Formula & Symmetry & Functional & Result \\
\hline
Co$_{13}$Ir$_2$ & P$\bar{1}$, no. 2 & r2SCAN & density 11.10 g/cm³; cohesive energy 5.03 eV/atom; states at Fermi level 0.71 per eV per atom \\
Y$_4$BS$_3$(021) surface & Cmmm, no. 65 & PBEsol & surface energy 0.84 J/m2 \\